DFT results

r2SCAN+U gives rhombohedral MnFeTi(PO<sub>4</sub>)<sub>3</sub> in R3c, no. 161 a d ln M/d ln V of 0.07 and an inverse volume compressibility of 141 GPa.